compound & symmetry & theory & result \\
\hline
Ruddlesden-Popper Sr₂TiO₄ & - & PET-OMATPES (a learned potential that was trained on r2SCAN), at its own relaxed structure and not DFT's & volume of the unit cell 191.1 Å³; number of atoms in the cell 14 \\
monoclinic O4 Si1 Ti1 & C2, #5 & PET-OMat-S (machine-learned potential) & conventional cell volume (Z = 4) 457.6 Å³; volume per atom 19.07 Å³ \\
Fe3Pt2Pd5 & P4/mmm & EAM (force field) & volume of the conventional unit cell (Z = 1) 138.4 Å³ \\
hexagonal close-packed Ta & - & r²SCAN & conventional cell volume (2 atoms) 37.16 Å³ \\
tetragonal Fe1 Li1 O2 & I-42d, #122 & GGA-PBE & conventional cell volume 177.1 Å³; number of atoms in the cell 16; volume per atom 11.07 Å³ \\
rhombohedral C4 Ta1 Ti2 W1 & R3m, #160 & GGA-PBEsol & cell volume V (hexagonal axes) 245.9 Å³; number of formula units Z 3 \\
fluorite-type SnO2 & Fm-3m & GGA-PBEsol & volume of the conventional unit cell (12 atoms) 131.8 Å³; volume per atom 10.99 Å³ \\
monoclinic Ge2 Mn1 Se4 & C2/m, #12 & r2SCAN+rVV10 & unit cell volume (Z = 2) 345.4 Å³; volume per atom 24.67 Å³ \\
rhombohedral Hg3 Mg4 S3 Te4 & R3m, #160 & r²SCAN & unit-cell volume (hexagonal axes, 42 atoms) 1249 Å³ \\
orthorhombic Au1 La1 S2 & Pnnm, #58 & r²SCAN & cell volume V 205.3 Å³; number of atoms in the cell 8 \\
monoclinic Bi2 Ga2 S3 Te3 & Pm, #6 & HSE06+D3 & conventional cell volume 268.9 Å³; number of atoms in the cell 10 \\
Sr2Al3Sn & R-3m & GGA-PBEsol & unit cell volume (hexagonal axes, Z = 3) 433.2 Å³ \\
hexagonal C4 N1 Ti4 W1 & P6₃/mmc, #194 & r²SCAN & unit cell volume (20 atoms) 199.8 Å³ \\
tetragonal Bi2 Pd1 & I4/mmm, #139 & MACE-MPA-0 (machine-learned potential) & cell volume V (Z = 2) 153.0 Å³; volume per atom 25.50 Å³ \\
tetragonal Au1 Ta1 & P4/nmm, #129 & DFT-LDA & cell volume (4 atoms) 67.79 Å³ \\
trigonal Ag1 F6 Rb1 Zr1 & P312, #149 & r²SCAN & unit cell volume (Z = 1) 180.6 Å³ \\